Computed values

According to r2SCAN+SOC, Lu1 Mn1 Si1 in Pnma, orthorhombic has a magnetic anisotropy energy density of 0.81 MJ/m³ and an E_MCA of 0.27 meV per magnetic atom.